Computed values

Formula & Space group & Method & Result \\
\hline
TaSi & Pnma, #62 & HSE & cell volume V (8 atoms) 121.0 Å³ \\
BiNbTe5 & Pm & GGA-PBE & cell volume V (7 atoms) 375.1 Å³; volume per atom 53.58 Å³ \\